First-principles data

## orthorhombic N3 Sc1 W1 in #26
DFT-r2SCAN results
wavenumber of the lowest-lying optical phonon at the Brillouin zone centre (negative if imaginary): 89.30 cm^-1
ε_∞ (isotropic average): 9.203
zero-frequency electronic refractive index (directional average): 3.034

## monoclinic Cd2 Pb1 Rb2 Se4 in #12, +1% strain applied along the [010] axis
r²SCAN+rVV10 results
cell volume per atom: 30.8 Å3/atom

## orthorhombic Dy2 Ge5 Rh3 in #72
DFT-r2SCAN results
DOS(E_F): 0.45 per eV per atom

## trigonal Co1 Fe4 Ir7 in #164
DFT-r2SCAN results
bandgap calculated with spin–orbit coupling (SOC): 0.00 eV

## orthorhombic Al1 O5 Ti2 (001) in #63, terminated by half a layer of AlO, with O beneath
DFT-r2SCAN results
E_vac − E_F: 2.78 eV

## Sr5Ni2Sb in I4/mcm
DFT-r2SCAN results
intraband plasma frequency: 1.98 eV
root-mean-square Fermi velocity: 2.66 ×10⁵ m/s
resistivity–mean free path product (ρλ): 36.5 ×10⁻¹⁶ Ω m²
lowest plasma frequency ω_p: 1.54 eV
maximum Drude plasma frequency: 2.16 eV
ρ_0λ along the best axis: 30.5 ×10⁻¹⁶ Ω m²

## beta-Zn2V2O7 in #12
DFT-PBEsol results
absorption edge at α = 10 μm⁻¹: 2.241 eV
589 nm refractive index: 3.224
k (589 nm): 0.154
193 nm refractive index: 1.760

## cubic Ag1 In1 Y2 in #225
DFT-r2SCAN results
EPC constant λ: 0.38
partial λ of the lowest three phonon branches relative to λ_tot: 59 %
T_c: 0.00 K
superconducting critical temperature T_c (anisotropic calculation): 0.00 K
renormalized Sommerfeld coefficient γ_0(1 + λ_ep): 8.0 mJ/(K² mol of formula units)
total DOS at the Fermi level (both spins): 0.62 per eV per atom